Q: What does DFT (PBEsol) give for B$_5$N$_2$P$_2$As (I$\bar{4}$m2) (under 5 GPa pressure)?
A: The lowest zone-center optical phonon frequency (negative if imaginary) is 170.8 cm-1.

Task: estimate the r2SCAN meta-GGA result for ZrMoPt$_4$ (Pmmm).
Answer: lowest zone-center optical phonon frequency (negative if imaginary) 71.06 cm-1

Q: What does r2SCAN meta-GGA give for Zn$_3$(AsO$_4$)$_2$·4H$_2$O (P$\bar{1}$)?
A: The single-crystal elastic constant C44 is 20.4 GPa, the single-crystal elastic constant C55 is 26.5 GPa, the single-crystal elastic constant C66 is 17.6 GPa, the single-crystal elastic constant C14 is -1.1 GPa, the single-crystal elastic constant C15 is 10.3 GPa and the single-crystal elastic constant C16 is -5.0 GPa.

Q: What does r²SCAN with HSE06 band edges give for a P substitutional on C in Ho$_2$Si$_4$CN$_6$ (P2$_1$/c) (remark: further charges may be stable)?
A: The unpaired electron count at charge +1 is 0.00, the unpaired electron count at charge 0 is 1 and the unpaired electron count at charge -1 is 0.00.

Q: What does r2SCAN meta-GGA give for MnCo$_4$Zn (C2/m)?
A: The m(Mn) is 3.44 μB and the m(Zn) is -0.07 μB.

Task: estimate the r2SCAN meta-GGA result for the (111) surface plane of Ti$_3$AlN (Pm$\bar{3}$m) (terminated by half a plane of N over Ti$_3$Al).
Answer: surface relaxation Δz of the outer N atoms (relative to the slab center, outward positive) -0.29 Å

Q: What does r2SCAN meta-GGA give for PuAlSiH (P$\bar{6}$m2)?
A: The number of 6d electrons per plutonium atom in filled states is 2.4, the occupied Pu 6d band center relative to the Fermi level is -4.21 eV, the number of 5f electrons per plutonium atom in filled states is 5.6, the occupied Pu 5f band center relative to the Fermi level is -0.85 eV, the number of 3p electrons per aluminum atom in filled states is 1.8 and the occupied Al 3p band center relative to the Fermi level is -4.75 eV.

Task: estimate the r2SCAN meta-GGA result for Hf substituting for Te in alpha-TeO2 (P41212) (1 in 8) (remark: doubtful).
Answer: energy of substitution -7.41 eV

Task: estimate the r2SCAN meta-GGA result for AgAu2 (I41/amd).
Answer: optical reflectivity R at 450 nm 38 %, optical reflectivity R at 550 nm 82 %, optical reflectivity R at 633 nm 93 % and optical reflectivity R at 650 nm 93 %

Task: estimate the HSE06 hybrid DFT result for PbPaUS$_6$ (P$\bar{3}$1c).
Answer: calculated bandgap 1.42 eV

Task: estimate the r2SCAN meta-GGA result for pyrochlore-type Sc$_2$Si$_2$O$_7$.
Answer: bulk modulus B$_0$ 267 GPa

Task: estimate the r²SCAN, with independent particles result for TaPt$_2$ (Cmcm).
Answer: film k at 365 nm 3.46 and index of refraction of the film at 365 nm 4.79